DFT results

r²SCAN+SOC predicts that electrons in AgRhS2 (R-3m) (remark: The undoped crystal's own electrons and holes change the coefficient by 10 μV/K or more up to 10¹⁸ per cm³ at 900 K, and the second set's often at heavier doping and lower temperature too. Those values hang on the gap, and on giving electrons and holes the same relaxation time. r2SCAN usually makes a gap too narrow. HSE06 gives these bands a gap of 1.64 eV) has a peak relaxation-time-normalized power factor at room temperature of 15 ×10¹⁰ W/(m K² s), a peak relaxation-time-normalized power factor at 600 K of 42 ×10¹⁰ W/(m K² s) and a peak relaxation-time-normalized power factor at 900 K of 83 ×10¹⁰ W/(m K² s).